DFT results

VNi4Cu3 (space group No. 139) | r2SCAN | absorption of a small sphere in water (400 to 700 nm) 11 μm²/μm³ | absorption of a small sphere in water (700 to 1350 nm) 2.3 μm²/μm³
SiO2 (space group No. 182), under uniaxial strain of -3% in the [1-100] direction, other dimensions fixed | SCAN | mean electron effective mass 0.57 m_e; vs expt.: SiO2 (amorphous): electron mass 0.5 m_e (film, tunnelling effective mass, thermally grown thin oxide, Fowler-Nordheim tunnelling)
YVSe2S2 (space group No. 2) | r2SCAN+SOC | valence spin splitting 0.00 meV | valence spin splitting coefficient α 0.00 eV Å | conduction spin splitting 0.00 meV | conduction spin splitting coefficient α 0.00 eV Å
CuGePO (space group No. 160) | r2SCAN | density 4.834 g/cm³ | mean distance to the nearest neighbour 1.962 Å | lattice constant a 3.564 Å | lattice constant c 17.16 Å | mean distance from the O site to its 4 nearest neighbours 2.085 Å
Y2AlS (space group No. 63) | r2SCAN | quadrupole coupling size (S) 5.61 MHz | highest NQR line (S) 2.82 MHz
monoclinic Li2SnO3 (space group No. 15), p-type transport | r2SCAN+SOC | Seebeck coefficient at 900 K (doping 1e+18 per cm³) 904 μV/K | Seebeck coefficient at 900 K (doping 1e+19 per cm³) 706 μV/K | Seebeck coefficient at 900 K (doping 1e+20 per cm³) 507 μV/K | Seebeck coefficient at 900 K (doping 1e+21 per cm³) 310 μV/K
ordered Hg0.5Zn0.5S (space group No. 115), Cd_Hg defect, 1 of 8 replaced | r2SCAN+rVV10 | substitution energy -1.2 eV
FeB4 (space group No. 71) | HSE06 | formation energy 0.1 eV/atom
TaFeRuIr (space group No. 47) | r2SCAN | volume 14 Å³/atom
ScFeRhSi2 (space group I-4m2) | r2SCAN | field gradient Vzz (Rh) 4.00 ×10²¹ V/m² | field gradient's asymmetry (Rh) 0.15 | field gradient Vzz (Si) 0.81 ×10²¹ V/m² | field gradient's asymmetry (Si) 0.79
Li3DySb2 (space group No. 164), Cr_Li defect, 2d position, fractional coordinates 1/3, 2/3, 0.15, growth conditions that best promote this defect | r2SCAN with HSE06 band edges | formation energy with Fermi level in mid gap 0.47 eV
Sc3FeAl3Sn2 (space group No. 189) | r2SCAN | elastic constant (C11) 148 GPa | elastic constant (C12) 49.1 GPa | elastic constant (C13) 49.9 GPa | elastic constant (C33) 172 GPa | elastic constant (C44) 76.4 GPa